{"formula": "lisitsynite (KBSi2O6)", "xc": "PET-OMAD-S+D3(BJ) (machine-learned potential)", "conventional cell volume [Å³]": 477.7, "number of formula units Z": 4}
{"formula": "orthorhombic GaAl3AsSb3", "sg": "Amm2, no. 38", "xc": "PBEsol+D3(BJ)", "unit cell volume [Å³]": 426.7, "number of formula units Z": 2}
{"formula": "zinc-blende cadmium(II) telluride", "xc": "PBEsol+U", "cell volume [Å³]": 274.2, "number of formula units Z": 4}
{"formula": "cubic Ba2GaSbS6", "sg": "Fm-3m, no. 225", "xc": "PET-OMat-S (machine-learned potential)", "volume of the conventional unit cell [Å³]": 994.0, "number of atoms in the cell": 40}